Simulation summary

Calculations on La2IrSn8 (space group No. 123) with r2SCAN meta-GGA yield an electric field gradient V_zz at La of 1.96 ×10²¹ V/m², a lanthanum electric field gradient (EFG) asymmetry parameter of 0.00, a size of the La NMR quadrupolar coupling C_Q of 9.78 MHz and a highest-frequency La NQR line of 2.10 MHz.